Calculated properties

[DFT-PBEsol] gamma-CuI [F-43m]: volume of the unit cell (8 atoms) = 209.2 Å³
[DFT-PBEsol] α-HgS: volume of the unit cell = 137.8 Å³, number of atoms in the cell = 6